Calculated properties

Crystal & Symmetry & System & Theory & Result \\
\hline
chalcopyrite BeSiN$_{2}$ & #122 & evaluated at temperature T = 300 K & r²SCAN & 50% thermal conductivity accumulation frequency at 100 nm grain size 284 1/cm; 90% thermal conductivity accumulation frequency at 100 nm grain size 545 1/cm \\
Sc$_{10}$Sb$_{3}$Te$_{3}$ & #189 & - & r²SCAN & electronic density of states near the Fermi level (within about 0.4 eV) 0.757 states/eV per atom \\
AgTaSe$_{3}$ (silver tantalum selenide) & #63 & - & PET-OMat-S (machine-learned potential) & bulk modulus K 66 GPa \\
Sm$_{3}$NiAlS$_{7}$ (samarium nickel aluminum sulfide) & #173 & evaluated at temperature T = 600 K & r²SCAN & 50% thermal conductivity accumulation frequency at 100 nm grain size 39 1/cm; 90% thermal conductivity accumulation frequency at 100 nm grain size 99 1/cm \\